Computed values

## tetragonal AgCd$_{4}$P$_{3}$ [I-4m2], temperature: 300
PET-OMAD, anharmonic (SCPH), at 300 K (on a structure that the potential relaxed and DFT didn't) results
MLIP-based SCPH volume V at T = 300 K: 22.02 A^3/atom
S$_{vib}$ (300 K, SCPH, MLIP): 335.2 J/(mol K)

## hexagonal Zr$_{5}$CSb$_{3}$ [P6$_{3}$/mcm]
a learned potential, quasi-harmonic to first order, at constant pressure, on a structure that the potential relaxed and DFT didn't results
MLIP-predicted specific heat at constant pressure at 300 K: 208.8 J/(mol K)